Computed values

Mn10PbSi (C2/m) by BEEF-vdW => average DOS within approximately ±0.4 eV of the Fermi level 1.076 states/eV per atom, near-E_F spin polarization -27.22 %, largest single-site spin moment (m_max) 3.417 Bohr magnetons
Ge1 Nb1 V2 (Ama2), lattice parameters set to NbV2Si values by r²SCAN => compression modulus 215 GPa
KNa5P2 (Immm) by r2SCAN+rVV10 => cell volume per atom 29 Å^3/atom
Mo1 O2(111) surface (Pnma) by r²SCAN => E_vac − E_VBM 5.6 eV
C2 Hf3 N1(011) surface (Immm), terminated by Hf over C, Hf and C and, on the other side, terminated by N over Hf by r²SCAN => averaged surface energy E_surf 3.04 J/m², directionally averaged mean tensile surface stress f -0.1 N/m
Co2 Rh1 Ti1 (P4/mmm) by r²SCAN => d ln M/d ln V 0.67, K 194 GPa
As1 Na3 S4 (P-42_1c) by HSE => calculated energy gap 2.7 eV
K3Ag2AuCl6 (C2/m) by GGA-PBEsol => average ε_∞ 2.397, long-wavelength index of refraction (isotropic average) 1.548
HgCd4STe4 (R3m), +1.6% biaxial strain in the (0001) plane by r²SCAN => cell parameter a 4.620 Å, unit cell dimension c 54.92 Å, crystal density 5.853 g/cc, average distance from each atom to its closest neighbor 2.766 Å, min. Hg–1NN distance 2.835 Å, maximum distance from Hg to its first-shell neighbors 2.840 Å
Ni2PtF8 (C2/m) by r²SCAN (remark: not the ground state) => total magnetic moment per atom 0.4 Bohr magnetons per atom
Al1 B8 Mg2 Ti1 (P6/mmm), spin-orbit: if heavy by r²SCAN => r2SCAN electron-phonon resistivity at room temperature in the lowest-resistivity direction, including any SOC correction 6.23 μΩ·cm, resistivity anisotropy ρ_max/ρ_min (r2SCAN, with any spin-orbit correction) 3.20, electrical resistivity due to phonon scattering at 77 K in the Ziman approximation, using r2SCAN with any correction for spin-orbit interaction 0.17 μΩ·cm, temperature coefficient of the phonon-limited resistivity at room temperature (r2SCAN, with any spin-orbit correction) 0.611 % per K, electron transport relaxation time τ_tr at room temperature (Drude model, r2SCAN, incl. any SOC correction) 25.9 fs, r2SCAN plasma energy including any spin-orbit correction 4.84 eV
Bi2 Ca1 Mg1 Sr1 (Cmc2_1) by r2SCAN+rVV10 => aa component of the lattice thermal conductivity tensor at room temperature (BTE with r2SCAN force constants) 2.22 W/m-K, b-axis κ_l at room temperature obtained by solving the BTE with the r²SCAN functional 1.39 W/m-K, lattice contribution to the c-axis thermal conductivity at room temperature from Boltzmann transport theory at the r2SCAN level 1.09 W/m-K, thermal-conductivity-weighted median phonon mean free path at room temperature from r2SCAN BTE calculations 31.4 nm, average LTC at room temperature excluding isotope scattering, from r2SCAN Boltzmann transport calculations 1.59 W/m-K, four-phonon (4ph) share of scattering among the phonons responsible for heat transport at room temperature from the Peierls–Boltzmann equation in r2SCAN 12.0 %
Al2 Ga1 Te3 (C2/m) by r2SCAN+rVV10 => E_exf 13.8 meV/Å², energy per atom required to isolate a layer from the bulk 56 meV atom⁻¹, monolayer ionization energy 5.19 eV, 1L electron affinity 3.21 eV
monoclinic InNbO4, O vacancy (VO), Wyckoff site 4g, x = 0.24, y = 0.12, z = 0.6 by r2SCAN with HSE06 band edges (remark: further charges may be stable) => transition level (+2/0) above E_v 3.27 eV, transition level (+2/0) below E_c 1.53 eV, acceptor ionization energy (0/-1) 4.09 eV, acceptor level (0/-1) below E_c 0.71 eV, double acceptor level (-1/-2) above E_v 4.67 eV, double acceptor level (-1/-2) below E_c 0.14 eV
CeNiBiH2 (P63/mmc) by r²SCAN => closest Ni–H contact distance 1.58 Å, closest Ni–Bi contact distance 2.57 Å, closest Ce–H contact distance 2.65 Å
zircon-type LuCrO4, ferromagnetic (001) planes stacked antiferromagnetically by optPBE-vdW => calculated energy gap 0.0 eV
Cu1 Nb1 Te2 (P2_1/m) by r²SCAN => rms displacement of Te along the a axis at 298 K 0.083 Å, b-axis RMS displacement of Te at 298 K 0.084 Å, rms displacement of Te along c at 298 K 0.079 Å
La2 O8 Ti2 Zn1 (P-4m2), electrons by r2SCAN+SOC => Seebeck coefficient S at room temperature and doping concentration 1e+18 cm⁻³ -571 uV/K, Seebeck coefficient S at room temperature and doping concentration 1e+19 cm⁻³ -373 uV/K, Seebeck coefficient S at room temperature and doping concentration 1e+20 cm⁻³ -176 uV/K, Seebeck coefficient S at room temperature and doping concentration 1e+21 cm⁻³ -29 uV/K
Co3 O7 Zn1 (R-3) by r2SCAN+U shifted to the HSE06 gap => real part of the refractive index at 589 nm with the electric field perpendicular to c 3.37, index of refraction along c at a wavelength of 589 nm 2.67
Tl4H4TeSe3 (P1) by SevenNet-l3i5+D3(BJ) (machine-learned potential) (remark: doubtful) => compression modulus 20 GPa
Cr1 La1 O6 Y1 (P-1) by r²SCAN => crystal density 5.13 g/cc, energy relative to competing phases -24 meV atom⁻¹, cohesive energy per atom 6.22 eV per atom
beta-Sn2P2O7, electrons by HSE06+SOC => Seebeck coefficient S at T = 900 K and doping concentration 1e+18 cm⁻³ -610 uV/K, Seebeck coefficient S at T = 900 K and doping concentration 1e+19 cm⁻³ -412 uV/K, Seebeck coefficient S at T = 900 K and doping concentration 1e+20 cm⁻³ -218 uV/K, Seebeck coefficient S at T = 900 K and doping concentration 1e+21 cm⁻³ -49 uV/K
ScZr3O (Pm-3m) by PET-OMAD-S (machine-learned potential) => polycrystalline P-wave velocity 5.465 km s⁻¹, transverse elastic wave velocity in the polycrystal 2.818 km s⁻¹, θ_D from the mean sound velocity 357.3 K
Hf2Sb (Fmmm) by HSE03 => calculated energy gap 0.0 eV
Co1 Cu1 F6 (C2/m) by r2SCAN+U+rVV10 => enthalpy of formation -1.9 eV per atom
Ba2 Cu3 S5 (Cmmm), biaxial ε_∥ = +3%, (001) plane by r²SCAN (remark: without LO-TO splitting) => highest optical phonon frequency at Γ 341 cm-1
As1 Ir1 Sb1 (P2_1/c) by HSE => calculated direct band gap 1.35 eV, calculated fundamental gap including spin–orbit effects 1.22 eV, calculated direct gap E_g,dir with spin-orbit coupling included 1.30 eV [experimental value: As1 Ir1 Sb1 (phase not stated): band gap = 0.4 eV (ceramic, thermal gap, approximate, from data up to 800 K, resistivity vs temperature)]
Ir3 Mn1 Np2 (R-3m) by r²SCAN => imaginary part of the interband dielectric function at 0.5 eV 64, imaginary part of the interband dielectric function at 0.75 eV 43, imaginary part of the interband dielectric function at 1 eV 45, imaginary part of the interband dielectric function at 1.25 eV 43, imaginary part of the interband dielectric function at 1.5 eV 40, imaginary part of the interband dielectric function at 2 eV 29
Ag5 Ca6 Pd1 (Cmmm) by r²SCAN => absorption cross section per unit volume of a small sphere in water from 400 to 700 nm 47 μm²/μm³, absorption cross section per unit volume of a small sphere in water from 700 to 1350 nm 6.2 μm²/μm³
Ag3 In1 Zn3 (P6_3/m) by r²SCAN => partial DOS of Ag 4d states at E_F per eV and Ag atom 0.047, partial DOS of Zn 3d states at E_F per eV and Zn atom 0.006, partial DOS of In 5s states at E_F per eV and In atom 0.064, partial DOS of In 5p states at E_F per eV and In atom 0.53
LiAlGeS4 (I-4) by r2SCAN shifted to the HSE06 gap => real part of the refractive index at 589 nm with the electric field perpendicular to c 2.24, index of refraction along c at a wavelength of 589 nm 2.27
Au3 Pt1 (C2/m) by EAM (force field) => softest optical mode frequency at q = 0 (negative if unstable) 52.91 cm-1